When orthorhombic La2CaNi2 [No. 65] is calculated with PBEsol, the unit-cell volume (10 atoms) is 254.1 Å³.

We ran HSE06 on rhombohedral GaAlAsP [No. 160] and found that its unit-cell volume (hexagonal axes, 12 atoms) is 259.9 Å³ and its volume per atom is 21.66 Å³.

We ran r2SCAN on tetragonal HgBeF4 [No. 141] and found that its unit-cell volume (Z = 4) is 301.7 Å³ and its volume per atom is 12.57 Å³.

When cubic BeZn3S4 [No. 215] is calculated with LDA, the unit-cell volume is 137.8 Å³ and the number of atoms in the cell is 8.

When monoclinic La4C2N5 [No. 12] is calculated with PBEsol, the unit-cell volume (22 atoms) is 310.4 Å³.

We ran r²SCAN-L on In5NAs4 [I4/mmm] and found that its unit-cell volume (Z = 2) is 430.9 Å³.

We ran PBEsol on trigonal Al3In3Sb4As2 [No. 156] and found that its unit-cell volume is 355.6 Å³ and its number of atoms in the cell is 12.

We ran PET-OMat-S+D3(BJ) (machine-learned potential) on monoclinic As2Se3 [No. 12] and found that its unit-cell volume is 464.5 Å³ and its number of atoms in the cell is 20.

We ran r²SCAN+rVV10 on tetragonal Tl3InBr6 [No. 84] and found that its unit-cell volume is 625.0 Å³ and its number of atoms in the cell is 20.

When monoclinic K3InH2F4 [No. 12] is calculated with PBEsol, the unit-cell volume (Z = 2) is 356.7 Å³.

We ran SevenNet-0 (machine-learned potential) on monoclinic RbKBi2O4 [No. 5] and found that its unit-cell volume is 348.0 Å³ and its number of formula units Z is 2.

We ran PBEsol on tetragonal Sr2HgCrS4 [No. 123] and found that its unit-cell volume is 213.9 Å³ and its number of formula units Z is 1.

We ran r2SCAN on rhombohedral Li7NiPd12B4 [No. 146] and found that its unit-cell volume (hexagonal axes) is 925.9 Å³, its number of formula units Z is 3 and its volume per atom is 12.86 Å³.

When rhombohedral YNiAuZn [No. 160] is calculated with HISS, the unit-cell volume (hexagonal axes) is 220.6 Å³ and the number of formula units Z is 3.

When Sc4Mn4PbSi3 [I4mm] is calculated with r2SCAN, the unit-cell volume is 440.6 Å³ and the number of formula units Z is 2.

We ran PBEsol on TiTaFe2 [Fm-3m] and found that its unit-cell volume (16 atoms) is 210.2 Å³ and its volume per atom is 13.14 Å³.

When tetragonal BiOCl [P4/nmm] is calculated with RPBE+D3, the unit-cell volume is 117.7 Å³ and the number of formula units Z is 2.

We ran r2SCAN on orthorhombic ScIn2N3 [No. 71] and found that its unit-cell volume is 147.6 Å³ and its number of atoms in the cell is 12.

When cubic MgNiPdSn [No. 216] is calculated with r2SCAN, the unit-cell volume (16 atoms) is 249.3 Å³ and the volume per atom is 15.58 Å³.

We ran r2SCAN on alpha-TiPt and found that its unit-cell volume (4 atoms) is 61.84 Å³.

We ran BEEF-vdW on Mn2AlPd9 [P-3m1] and found that its unit-cell volume is 185.1 Å³ and its number of atoms in the cell is 12.

We ran PET-OMat-S (machine-learned potential) on tetragonal ZrTe [No. 109] and found that its unit-cell volume is 194.5 Å³, its number of formula units Z is 4 and its volume per atom is 24.31 Å³.

When monoclinic W2S3Te [No. 6] is calculated with rVV10, the unit-cell volume is 124.7 Å³ and the number of formula units Z is 1.

When orthorhombic BaLa2In2Se7 [No. 55] is calculated with revTPSS, the unit-cell volume (Z = 2) is 661.2 Å³.

When CuSn2 [Fm-3m] is calculated with PET-OMAD-S (machine-learned potential), the unit-cell volume (12 atoms) is 260.5 Å³.

When Cs8TeSe3 [Pm] is calculated with r2SCAN, the unit-cell volume (12 atoms) is 562.8 Å³.

When trigonal Co5Ag6Au [No. 156] is calculated with EAM (force field), the unit-cell volume (12 atoms) is 176.7 Å³.

We ran PBEsol on tetragonal Li8Si [No. 139] and found that its unit-cell volume (18 atoms) is 306.6 Å³.

We ran PBEsol on HfZrTaNbGe2 [C2/c] and found that its unit-cell volume is 432.2 Å³ and its number of formula units Z is 4.

When cubic Be4SeS3 [No. 215] is calculated with optB88-vdW, the unit-cell volume is 119.8 Å³ and the number of atoms in the cell is 8.

We ran PET-MAD-S 1.6+D3(BJ) (machine-learned potential) on cubic perovskite KNbO3 and found that its unit-cell volume is 63.49 Å³ and its number of formula units Z is 1.

When hexagonal Zr2Cu [No. 194] is calculated with r2SCAN, the unit-cell volume is 115.7 Å³ and the number of formula units Z is 2.